WReSe₄ [Pmmn], sheet, 3-layer stack
functional: rVV10
cleavage energy: 0.50 J/m2

Hf₄ZrS₁₀ [C2/m], sheet, 2-layer stack
functional: PET-MAD-S 1.6+D3(BJ) (machine-learned potential)
cleavage energy: 0.36 J/m2

In₃GaTeSe₃ [Pm], sheet, layer count 1
functional: r2SCAN+D3(BJ)
cleavage energy: 0.25 J/m2

orthorhombic CuGeO₃ [Pmma], sheet, 2-layer stack
functional: rVV10
remark: not the ground state
cleavage energy: 0.74 J/m2

Nb₂Se₃ [P3m1], sheet, 2-layer stack
functional: r2SCAN+D3(BJ)
cleavage energy: 0.51 J/m2

VOF₂ [Imm2], sheet, 3-layer stack
functional: HSE06+D3
cleavage energy: 0.22 J/m2

Mo₃S₃SeTe₂ [Cm], sheet, layer count 1
functional: PET-MAD-S 1.6+D3(BJ) (machine-learned potential)
cleavage energy: 0.44 J/m2

FeWO4Cl [P4/nmm], sheet, 2 layers
functional: rVV10
remark: not the ground state
cleavage energy: 0.51 J/m2

Hf₂ZrTi₂S₁₀ [C2/m], sheet, 2-layer stack
functional: rev-vdW-DF2
cleavage energy: 0.36 J/m2

HfSnS2Te2 [P2/m], sheet, 1 layer
functional: r2SCAN+D3(BJ)
cleavage energy: 0.31 J/m2

PtPdTe₃S [P3m1], sheet, 2-layer stack
functional: r2SCAN+D3(BJ)
cleavage energy: 0.89 J/m2

HfSn₂PtSe₈ [Cm], sheet, 2-layer stack
functional: rVV10
cleavage energy: 0.41 J/m2